{"compound": "NaCl", "system": "selenium dopant on a chlorine site, site fraction 1/16", "method": "DFT-PBE", "ΔE_sub [eV]": 3.47}